Computed values

Compound	Space group	Theory	Result
AlGaMgS₄	I4̄, #82	r2SCAN + SOC	VB spin splitting 3 meV; conduction-band spin splitting 0.00 meV
CaZn2N2	P-3m1	r2SCAN + SOC	VB spin splitting 0.00 meV; valence-band spin-splitting constant 0.00 eV Å; conduction-band spin splitting 0.00 meV; SOC-induced spin-splitting parameter α (conduction band) 0.00 eV Å
CsTlZnF4	P21/m	r2SCAN + SOC	VB spin splitting 0.00 meV; valence-band spin-splitting constant 0.00 eV Å; conduction-band spin splitting 0.00 meV; SOC-induced spin-splitting parameter α (conduction band) 0.00 eV Å
InNa₂KCl₆	R3, #146	r2SCAN + SOC	VB spin splitting 26 meV; valence-band spin-splitting constant 0.11 eV Å; conduction-band spin splitting 0.00 meV